{"formula": "MnPtCuAl", "sg": "F-43m", "xc": "GGA-PBEsol", "remark": "another spin order may be lower", "total spin moment [μB per formula unit]": 3.66}
{"formula": "Lu2Pt6B", "sg": "P4/mmm", "xc": "r²SCAN", "total spin moment [μB per formula unit]": 0.00}
{"formula": "CoNi4Pd3", "sg": "I4/mmm", "xc": "r²SCAN", "total spin moment [μB/formula unit]": 6.26}
{"formula": "BaSi6", "sg": "Cmcm", "xc": "r²SCAN", "net magnetic moment [μB/formula unit]": 0.00}
{"formula": "ScNi2", "sg": "Fd-3m", "xc": "RPBE", "net magnetic moment [μB per formula unit]": 0.00}
{"formula": "Mn2SnO4", "sg": "Cmmm", "xc": "r2SCAN+U", "total spin moment per formula unit [μB]": 0.00}
{"formula": "UCo2Ge2", "sg": "I4/mmm", "xc": "WC", "remark": "doubtful: the cells may be in different spin or electronic states, so their differences needn't come from the stated change", "net magnetic moment [μB per formula unit]": 0.00}
{"formula": "PbSb2O6-type MnSb2O6", "xc": "r2SCAN+U", "magnetic moment per formula unit [μB]": 0.00}
{"formula": "MoVP2I2", "sg": "P-6m2", "xc": "LDA+U", "remark": "another spin order may be lower", "net magnetic moment [μB per formula unit]": 2.98}
{"formula": "Ga2SiSe", "sg": "I-42d", "xc": "r²SCAN", "net magnetic moment [μB/formula unit]": 0.00}
{"formula": "Ti3Ni3Sb4", "sg": "I-43d", "xc": "r2SCAN+rVV10", "net moment per formula unit [μB]": 0.00}
{"formula": "ZrMnAuIn", "sg": "P4mm", "xc": "GGA-PBEsol", "remark": "another spin order may be lower", "total spin moment [μB per formula unit]": 2.90}
{"formula": "HgFe2O4", "sg": "Fd-3m", "xc": "HSE", "magnetic moment per formula unit [μB]": 0.00}
{"formula": "Cs3Mn2F9", "sg": "P63/mmc", "xc": "r²SCAN", "remark": "another spin order may be lower", "net magnetic moment [μB/formula unit]": 7.99}
{"formula": "BaLuNi2O5", "sg": "P4/mmm", "xc": "r²SCAN", "remark": "another spin order may be lower", "total spin moment [μB/formula unit]": 2.99}
{"formula": "CrTi3P4", "sg": "P2/m", "xc": "r²SCAN", "remark": "not the ground state", "total spin moment [μB per formula unit]": 3.34}
{"formula": "RbNa2CoO3", "sg": "Pmmn", "xc": "r²SCAN", "net magnetic moment [μB per formula unit]": 0.00}
{"formula": "KNa7Ni2O6", "sg": "C2/m", "xc": "r²SCAN", "total spin moment [μB per formula unit]": 0.00}
{"formula": "Th2N2IBr", "sg": "P4mm", "xc": "r2SCAN+rVV10", "total spin moment [μB per formula unit]": 0.00}
{"formula": "Heusler Pd2ZrAl", "sg": "Fm-3m", "xc": "GGA-PBE", "total magnetic moment per formula unit [μB]": 0.00}
{"formula": "MnIrS4", "sg": "P21/c", "xc": "r²SCAN", "total magnetic moment [μB per formula unit]": 0.00}
{"formula": "CeRh3", "sg": "Pm-3m", "xc": "optB86b-vdW", "total magnetic moment per formula unit [μB]": 0.00}
{"formula": "SrNbWTe5", "sg": "P1", "xc": "r²SCAN", "remark": "the magnetic order is undecided", "total magnetic moment per formula unit [μB]": 0.01}
{"formula": "Ti3VFe4", "sg": "P4/mmm", "xc": "r²SCAN", "remark": "doubtful", "net magnetic moment [μB/formula unit]": 0.89}
{"formula": "MnNbVO6", "sg": "P21/m", "xc": "r2SCAN+U", "magnetic moment [μB per formula unit]": 0.00}
{"formula": "NaMnTe2", "sg": "I212121", "xc": "r²SCAN", "magnetic moment [μB per formula unit]": 0.00}
{"formula": "Y2Zn2Ga3", "sg": "Cmcm", "xc": "r²SCAN", "total magnetic moment [μB/formula unit]": 0.00}
{"formula": "Ba3ZnNp2O9", "sg": "P-3m1", "xc": "r²SCAN", "total spin moment [μB/formula unit]": 0.00}
{"formula": "Y3Zr2N4", "sg": "C2/m", "xc": "r²SCAN", "net magnetic moment [μB/formula unit]": 0.00}
{"formula": "ZnIr2S4", "sg": "Fd-3m", "xc": "r²SCAN", "total magnetic moment per formula unit [μB]": 0.00}
{"formula": "Hf4Fe3Ir", "sg": "P4/mmm", "xc": "GGA-PBEsol", "remark": "another spin order may be lower", "magnetic moment [μB per formula unit]": 0.82}
{"formula": "CoMn2O4", "sg": "I41/amd", "xc": "r2SCAN+U", "remark": "the magnetic order is undecided", "net moment [μB/formula unit]": 0.00}